Calculated properties

Formula & Symmetry & Method & Cell volume [Å³] & Number of atoms in the cell \\
\hline
cupric selenide & P2$_{1}$/c, monoclinic & r²SCAN+rVV10 & 149.0 & 8 \\
hexagonal RuHfP & - & r²SCAN & 133.7 & 9 \\